DFT results

HSEsol predicts that TiMn3O6 (titanium manganese oxide) (R3) (remark: other calculations of this phase find no net moment) has a magnetic moment of 3.0 μB/formula unit.

r²SCAN predicts that K2CeNpN4 (P2/m) has a net moment per formula unit of 0.00 μB.

r²SCAN predicts that TbAuGa2 intermetallic (Cmcm) (remark: 4f moments left out) has a net moment per formula unit of 0.00 μB.

r²SCAN predicts that Sr4NiCoFe2O12 (R3m) has a magnetic moment of 0.00 μB/formula unit.

HSE06+D3 predicts that As2Se3 (C2/m) has a total spin moment of 0.00 μB per formula unit.

r²SCAN+rVV10 gives Al2TiS4 (aluminum titanium sulfide) (Cmcm) (remark: the magnetic order is undecided) a net magnetic moment of 0.00 μB per formula unit.

r²SCAN predicts that Mg3Sc2GeS4 (C2/m) has a M_tot per f.u. of 0.00 μB.

GGA-PBEsol gives NdZrSb (neodymium zirconium antimonide) (I4/mmm) (remark: 4f moments left out) a net magnetic moment of 0.00 μB/formula unit.

vdW-DF3-opt2 gives SrAgBr (strontium silver bromide) (P4/nmm) a net magnetic moment of 0.00 μB per formula unit.

r²SCAN gives LuHg8Ga intermetallic (R-3m) a total magnetic moment of 0.00 μB per formula unit.

r²SCAN gives Rb2Ca(TeO3)2 (R-3m) a magnetic moment of 0.00 μB per formula unit.

GGA-PBEsol gives Sr3Fe2PbO9 (strontium iron lead oxide) (P-3m1) (remark: another spin order may be lower) a M_tot per f.u. of 6.55 μB.

r²SCAN+rVV10 gives Mg4Al3 (P6/mmm) a total magnetic moment of 0.00 μB per formula unit.

r²SCAN predicts that NaAg2CuF6 (P21) has a total magnetic moment per formula unit of 0.00 μB.

r²SCAN gives BaSn2Te2S (Imm2) a net moment per formula unit of 0.00 μB.

LDA gives Co3Cu5 intermetallic (P4/mmm) a net moment per formula unit of 4.65 μB.

HSE gives LiCuIn2Te4 (I-4) a magnetic moment of 0.00 μB per formula unit.

LDA gives Co4SnGe (P-6m2) a net moment per formula unit of 0.00 μB.

HSE gives SrGa2Te4 (strontium gallium telluride) (Cccm) a total spin moment of 0.00 μB per formula unit.

GGA-PBEsol gives CrF2 (P21/c) (remark: other calculations of this phase find no net moment) a magnetic moment per formula unit of 4.00 μB.

r²SCAN+rVV10 gives Ca2Tb3Te6 (calcium terbium telluride) (C2/m) (remark: 4f moments left out) a magnetic moment per formula unit of 0.00 μB.

r²SCAN gives SmNb2N4 (samarium niobium nitride) (Pnma) (remark: 4f moments left out) a magnetic moment of 0.00 μB per formula unit.

r²SCAN gives CaAgAs (calcium silver arsenide) (P-62m) a net moment of 0.00 μB/formula unit.

r²SCAN gives Ta2Ni8Cu2Zn5Al3 (P4/mmm) (remark: the magnetic order is undecided) a net magnetic moment of 0.50 μB per formula unit.

r²SCAN+U gives Sr2Ti3O8 (strontium titanium oxide) (Cmmm) a M_tot per f.u. of 0.00 μB.

r²SCAN gives Rb3FeAs2O8 (C2/m) a magnetic moment of 0.00 μB per formula unit.

GGA-PBEsol predicts that CoPt2Cu5 intermetallic (I4/mmm) (remark: doubtful; another spin order may be lower) has a net moment per formula unit of 1.54 μB.

r²SCAN+rVV10 gives VTeSe4 (P-1) a total spin moment of 0.00 μB/formula unit.

WC predicts that MnTe (Cmcm) has a net magnetic moment of 0.00 μB/formula unit.

r²SCAN gives Tm3O4F (R-3m) (remark: 4f moments left out) a net magnetic moment of 0.00 μB/formula unit.

rVV10 gives SnZnTiTe4 (tin zinc titanium telluride) (R3m) a net moment per formula unit of 0.26 μB.

r²SCAN gives MgNi2Ge (magnesium nickel germanide) (Fm-3m) a net moment per formula unit of 0.00 μB.